1. Ba₂AgSn₇ (space group P4̄m2, #115): r2SCAN electric field gradient (EFG) Vzz at barium nuclei -2.53 ×10²¹ V/m², (Vxx − Vyy)/Vzz at the Ba site 0.42, Ba NQCC (absolute value) 14.4 MHz, highest zero-field quadrupole resonance frequency of the Ba nuclei 7.42 MHz, electric field gradient (EFG) Vzz at silver nuclei 1.31 ×10²¹ V/m², (Vxx − Vyy)/Vzz at the Ag site 0.00
2. P63/mmc TiSe(10-10) on Im-3m W(110): r2SCAN+rVV10 work per unit area to separate the interface into two free surfaces 2.88 J m-2, minimum distance across the interface d_min 2.54 Å, Φ(TiSe) − Φ(W) -0.984 eV
3. Ba₃CaAg₄ (space group P4/mmm, #123): r2SCAN unscreened free-carrier plasma energy ħω_p 4.02 eV, opaque-surface solar absorptance α_sol 45 %, daylight transmission at 10 nm thickness 39 %, bandwidth of hyperbolic dispersion 0.00 eV, avg. Im ε_inter for λ from 800 to 2500 nm 10
4. Ba₂CoAuN (space group P4/mmm, #123): SOGGA incompressibility 71 GPa
5. Ge₄Se₃S (space group P1̄, #2), point defect Se(Ge), 2i site at (0.24, 0.62, 0.62), under the growth conditions most favorable for the defect: r2SCAN+rVV10 with HSE06 band edges (remark: further charges may be stable) formation energy with the Fermi level at midgap 1.91 eV
6. Sr₂LaTe₃ (space group P3̄m1, #164): r2SCAN+rVV10 electric field gradient (EFG) Vzz at strontium nuclei -0.28 ×10²¹ V/m², (Vxx − Vyy)/Vzz at the Sr site 0.00, Sr NQCC (absolute value) 2.09 MHz, highest zero-field quadrupole resonance frequency of the Sr nuclei 0.348 MHz, electric field gradient (EFG) Vzz at lanthanum nuclei -0.22 ×10²¹ V/m², (Vxx − Vyy)/Vzz at the La site 0.00
7. LaY₂Ag₂ (space group Cmcm, #63): r2SCAN mean Bader atomic volume of lanthanum 26.7 Å³, mean Bader atomic volume of yttrium 22.4 Å³, mean Bader atomic volume of silver 31.9 Å³
8. α-NbPd₃, +3.6% shear, axes [110] and [001]: PET-MAD-S 1.6 (machine-learned potential) lowest Γ-point phonon frequency excluding acoustic modes (imaginary reported as negative) 139.8 1/cm